{"compound": "rhombohedral Ga5As3Sb2", "space_group": "R3m, No. 160", "method": "GGA-PBE", "unit cell volume (hexagonal axes) [Å³]": 786.6, "number of formula units Z": 3}
{"compound": "monoclinic NiNb2Se6", "space_group": "C2/m, No. 12", "method": "r2SCAN+rVV10", "unit cell volume (18 atoms) [Å³]": 385.9, "volume per atom [Å³]": 21.44}
{"compound": "rhombohedral Zn3Hg2S2Te3", "space_group": "R3m, No. 160", "method": "r2SCAN+rVV10", "unit cell volume (hexagonal axes) [Å³]": 808.4, "number of formula units Z": 3}
{"compound": "orthorhombic Zr2ScP", "space_group": "Cmcm, No. 63", "method": "r²SCAN", "unit cell volume (Z = 4) [Å³]": 321.5}